DFT results

Within r2SCAN, Ca2NiPtGa (space group Imm2) (pressurized to 1.5 GPa) is found to have a longest distance from Ca to its first shell of neighbours of 3.534 Å and a change in volume of -1.909 %.